Calculations on Y6PS5 [C2/m] with r2SCAN yield a mean Bader charge (Y) of 1.75 e, a mean Bader charge (P) of -2.18 e and a mean Bader charge (S) of -1.67 e.
With r2SCAN shifted to the HSE06 gap + spin-orbit coupling, we obtain for Ca3MgTe4 [P4/mmm] a computed onset above band gap of 0.66 eV, an onset of direct absorption at 10 per μm of 3.42 eV, a direct absorption at 589 nm of 0.027 per μm and an efficiency of an ideal solar cell 0.5 μm thick by direct absorption of 9.8 %.